## C12H4F6 (C2/c)
r²SCAN+rVV10 results
remark: without LO-TO splitting
maximum zone-center phonon frequency (no LO-TO splitting): 3228 1/cm

## Zr₃SSe₅ (#156)
LDA results
remark: without LO-TO splitting
maximum zone-center phonon frequency (no LO-TO splitting): 316 1/cm